Computed values

According to r2SCAN+rVV10, SrO2 (001) (I4/mmm) covered by ZnWO4 (110) (P2/c) has a work of separation of 0.531 J/m², a shortest distance across of 1.94 Å and an interface dipole of 1.47 eV.